Computed values

SrCu₃ [#194]; r2SCAN; nearest neighbours (Cu–Cu): 2.44 Å; nearest neighbours (Sr–Cu): 2.98 Å
Pd₂Au [#139]; r2SCAN; states at the Fermi level: 1.20 per eV per atom